First-principles data

Compound & Space group & Case & Theory & Result \\
\hline
monoclinic In2Sr3As4 & C2/c & at 600 kelvin & r²SCAN+rVV10 & lattice thermal conductivity 0.62 W/(m K); isotopically pure lattice thermal conductivity 0.62 W/(m K); lattice thermal conductivity in 100 nm grains 0.55 W/(m K); lattice thermal diffusivity 0.44 mm²/s; isochoric heat capacity 1.42 MJ/(m³ K); heat capacity weighted anharmonic linewidth percent of frequency 6.6 \\
monoclinic europium orthotantalate (EuTaO4) & P2/c & at 600 kelvin & r2SCAN meta-GGA & lattice thermal conductivity 3.8 W/(m K); isotopically pure lattice thermal conductivity 3.8 W/(m K); lattice thermal conductivity in 100 nm grains 3.0 W/(m K); lattice thermal diffusivity 1.3 mm²/s; isochoric heat capacity 3.03 MJ/(m³ K); heat capacity weighted anharmonic linewidth percent of frequency 3.9 \\
triclinic MoVSrO6 & P1 & at 300 kelvin & r²SCAN+U & lattice thermal conductivity (a) 3.8 W/(m K); lattice thermal conductivity (b) 3.6 W/(m K); lattice thermal conductivity (c) 1.9 W/(m K) \\
monoclinic Ge3SeS2 & P21/m & at 600 kelvin & r²SCAN+rVV10 & lattice thermal conductivity 1.0 W/(m K); isotopically pure lattice thermal conductivity 1.0 W/(m K); lattice thermal conductivity in 100 nm grains 0.96 W/(m K); lattice thermal diffusivity 0.55 mm²/s; isochoric heat capacity 1.88 MJ/(m³ K); heat capacity weighted anharmonic linewidth percent of frequency 7.8 \\